Calculated properties

Crystal, Space group, Case, Functional, Mean lattice thermal conductivity at 300 K by the Boltzmann equation in r2SCAN [W/(m K)], Lattice thermal conductivity in its worst direction at 300 K by the Boltzmann equation in r2SCAN [W/(m K)], Ratio of the best direction's lattice thermal conductivity to the worst's at 300 K by the Boltzmann equation in r2SCAN, "Mean width of the phonons, as a share of their frequency, at 300 K by the Boltzmann equation in r2SCAN [%]", Share of the lattice thermal conductivity that is tunnelling between modes at 300 K by the Boltzmann equation in r2SCAN [%], Mean lattice thermal conductivity in r2SCAN with dispersion forces at 300 K in grains of 20 nm [W/(m K)]
Zn3BeTe4, I-42m, "temperature: 300, grain: 20", Boltzmann equation in r2SCAN+rVV10, 15.81, 15.14, 1.07, 0.69, 0.56, 2.52